calcium peroxide [C2/c] was studied in HSE06, where its unit cell volume (12 atoms) equals 152.8 Å³.
Within PBEsol, Cl3LiPb [Cmcm] is found to have a unit cell volume of 436.6 Å³ and a number of formula units Z of 4.
orthorhombic tridymite (silica) [C222_1] was studied in PET-OMAD-S (machine-learned potential), where its unit cell volume equals 368.0 Å³ and its number of atoms in the cell equals 24.
Within r2SCAN, Re2RuB6 [Cmcm] is found to have a unit cell volume (Z = 4) of 323.3 Å³.
Within r2SCAN, Be4O7Te [F-43m] is found to have a unit cell volume (Z = 4) of 435.8 Å³.
Within PBE, Al2Sc [P6_3/mmc] is found to have a unit cell volume (12 atoms) of 218.4 Å³.
Within r2SCAN, AgSc6Te2 [P-62m] is found to have a unit cell volume of 203.8 Å³, a number of formula units Z of 1 and a volume per atom of 22.65 Å³.
diamond-cubic germanium was studied in LDA, where its unit cell volume (8 atoms) equals 174.8 Å³ and its volume per atom equals 21.85 Å³.
Within PBE, Br6GaK2Tl [Fm-3m] is found to have a unit cell volume of 1500 Å³, a number of formula units Z of 4 and a volume per atom of 37.49 Å³.
GeIn2O7Sn [Cm] was studied in MACE-MPA-0 (machine-learned potential), where its unit cell volume equals 315.3 Å³ and its number of formula units Z equals 2.
Within LDA, Cd2SSeTeZn [Imm2] is found to have a unit cell volume of 313.7 Å³ and a number of formula units Z of 2.
AuSbSe5Sn2 [P3m1] was studied in PBE, where its unit cell volume (Z = 1) equals 236.1 Å³.
Within PBE+U, AgO8VW2 [C2/c] is found to have a unit cell volume (48 atoms) of 593.3 Å³.
Within r2SCAN, InGaAl2Sb4 [P-4m2] is found to have a unit cell volume of 245.2 Å³, a number of atoms in the cell of 8 and a volume per atom of 30.65 Å³.
Within LDA, fcc copper is found to have a unit cell volume of 43.58 Å³, a number of atoms in the cell of 4 and a volume per atom of 10.89 Å³.
Within OFR2, Au2V [P6/mmm] (remark: not the ground state; doubtful) is found to have a unit cell volume of 47.71 Å³ and a number of atoms in the cell of 3.
Ag3AsO3 [R3c] was studied in PBEsol, where its unit cell volume (hexagonal axes) equals 579.8 Å³, its number of formula units Z equals 6 and its volume per atom equals 13.80 Å³.
Within PBEsol, CdS2Se2Zn3 [P3m1] is found to have a unit cell volume (8 atoms) of 177.0 Å³.
nickel digermanide [Cmce] was studied in r2SCAN, where its unit cell volume (24 atoms) equals 355.4 Å³.
Within r2SCAN, Ba3Hf2O7 [I4/mmm] is found to have a unit cell volume of 379.9 Å³ and a number of formula units Z of 2.
Within PBE+D3, CdLi3 [Fm-3m] is found to have a unit cell volume (16 atoms) of 279.0 Å³ and a volume per atom of 17.43 Å³.
Lu2O5Zn2 [R-3m] was studied in r2SCAN, where its unit cell volume (hexagonal axes, 27 atoms) equals 346.7 Å³.
AgBiAsI [R3m] was studied in MACE-MPA-0+D3(BJ) (machine-learned potential), where its unit cell volume (hexagonal axes) equals 333.2 Å³ and its number of formula units Z equals 3.
CoCu3Pt2 [Cmcm] was studied in PBEsol, where its unit cell volume equals 303.4 Å³ and its number of atoms in the cell equals 24.
CCa2Ge2Os2 [C2/m] was studied in r2SCAN, where its unit cell volume (Z = 2) equals 254.3 Å³.
Within r2SCAN, Cd2Si2P3Bi [C2] is found to have a unit cell volume of 380.5 Å³ and a number of atoms in the cell of 16.
Br3Cl2NbRb2Se [Fmm2] was studied in HSE06, where its unit cell volume (36 atoms) equals 1194 Å³ and its volume per atom equals 33.16 Å³.
C8H14O8 [P-1] was studied in r²SCAN+rVV10, where its unit cell volume (Z = 2) equals 493.2 Å³ and its volume per atom equals 8.220 Å³.
MgCdZn2S4 [I-42m] was studied in CAM-B3LYP, where its unit cell volume equals 351.4 Å³ and its number of formula units Z equals 2.
Within PBE, Ge3O8Zr [Pm] is found to have a unit cell volume of 180.9 Å³, a number of formula units Z of 1 and a volume per atom of 15.08 Å³.
Within PBE+rVV10L, δ′-niobium nitride is found to have a unit cell volume of 42.56 Å³ and a number of formula units Z of 2.
Within EAM (force field), TiW [R3] is found to have a unit cell volume (hexagonal axes) of 415.5 Å³ and a number of atoms in the cell of 24.